Measured properties

When ScAuSn (MgAgAs type, F-43m, Z = 4, X-ray powder diffraction) is measured, the volume of the unit cell is 264.9 Å³, or 22.07 Å³ per atom. Researchers measured CuCl (cF8, F-43m, Z = 4) and found that its volume of the unit cell is 158.3 Å³, or 19.79 Å³ per atom.